Formula & Symmetry & System & Method & Remark & Result \\
\hline
Mg3As2 & Ia-3 & V_Mg center & r²SCAN with HSE06 band edges & - & luminescence band width at room temperature for capture of an electron by the defect with charge -1 0.31 eV \\
BaTb2S4 & Pnma & interstitial S & r²SCAN+rVV10 with HSE06 band edges & further charges may be stable & full width at half maximum of the emission band at room temperature for hole capture at charge -2 0.52 eV \\